Simulation summary

Compound & Symmetry & Method & Hull distance [meV atom⁻¹] & Atomization energy per atom [eV per atom] & N(E$_{F}$) [per eV per atom] & Bare electronic specific heat coefficient γ [mJ/(mol K²)] & Theoretical density [g/cm³] & ΔH$_{f}$ (incl. SOC) [eV per atom] \\
\hline
Ni$_{2}$SnTe$_{2}$ & P6$_{3}$/mmc & r2SCAN+rVV10 & 0.0 & 3.94 & 0.61 & 7.20 & 7.90 & -0.281 \\